Computed values

Compound; Space group; System; Method; Remark; Result
Fe4Pt5Pd; P4/mmm; Fe-site Ni (NiFe) (site 2 of 2), with 25% nickel; PBEsol+DMFT; -; "largest long-lived d-shell local moment in the paramagnetic state 2.697 μ_B; maximum short-time (τ = 0) d-shell moment 2.897 μ_B"
Y2IrAgC; P4/mmm; -; r2SCAN; -; "spectral reflectance R(λ) at 450 nm 45 %; spectral reflectance R(λ) at 550 nm 41 %; spectral reflectance R(λ) at 633 nm 42 %; spectral reflectance R(λ) at 650 nm 42 %"
MoIrPt; Imm2; -; r2SCAN; -; "bare Drude plasma energy 6.44 eV; minimum principal-axis bare plasma energy ħω_p,min 4.23 eV; lowest bulk plasmon energy 12.99 eV; solar absorptance of an opaque sample 32 %; luminous transmittance of a 10 nm thick film 8 %; hyperbolic bandwidth 0.00 eV"
GaSiO3; P-31m; -; r2SCAN; -; ΔH_f -2.5 eV per atom
amorphous S35Sb16Te49; -; -; r2SCAN with HSE06's shift; a learned potential made the glass; refractive index at 1550 nm 4.048
Ca2ZrSnO6; R3; -; r2SCAN; -; "hull distance 21 meV/atom; cohesive energy of the solid 6.05 eV per atom; volumetric mass density 4.95 g/cc; heat of formation with spin-orbit effects included -3.031 eV per atom"
Y3N2; R-3m; (11-20) surface, 5.2 Å slab; PBEsol; -; electronic density of states near the Fermi level (within about 0.2 eV) 0.881 states/eV per atom
SrHgF4; Cmcm; -; PBEsol; -; ΔH_f -2.6 eV per atom
Mg2HgS2Br2; C2/m; -; r2SCAN+U, scaled to measurement; -; Mn²⁺ emission energy (r2SCAN+U) 1.72 eV
Rh5Ga4Ge; P4/mmm; -; r2SCAN; -; "mean atoms-in-molecules (AIM) basin volume for Rh 16.1 Å3; mean atoms-in-molecules (AIM) basin volume for Ga 10.9 Å3; mean atoms-in-molecules (AIM) basin volume for Ge 12.6 Å3"
strontium dihydroxide (Sr(OH)2); Pnma; Sr-site Y (YSr); HSE06; -; "(1+/0) thermodynamic transition level above the valence band edge 5.75 eV; (1+/0) thermodynamic transition level below the conduction band edge 0.17 eV; (0/1-) thermodynamic transition level above the valence band edge 5.86 eV; (0/1-) thermodynamic transition level below the conduction band edge 0.06 eV"
Sr2Ta2O7 (010)/CuGaSe2 (110) junction; -; -; r2SCAN+rVV10; -; "ideal work of separation 0.795 J m-2; shortest distance across the interface 1.97 Å; interface dipole Δ -1.44 eV"